formula & symmetry & theory & result \\
\hline
SnSi$_7$ & Cm & PET-OMAD-S (machine-learned potential) & unit cell volume 344.9 Å³; number of formula units Z 2 \\
Zn$_3$Sn$_3$P$_4$ & R3m & r2SCAN+rVV10 & unit cell volume (hexagonal axes) 627.0 Å³; number of formula units Z 3; volume per atom 20.90 Å³ \\
RbTlHfF$_6$ & P312 & vdW-DF3-opt2 & unit cell volume 188.1 Å³; number of atoms in the cell 9 \\
Pd$_2$BiSb & P$\bar{6}$m2 & PET-OMAD-S (machine-learned potential) & unit cell volume 84.47 Å³; number of formula units Z 1 \\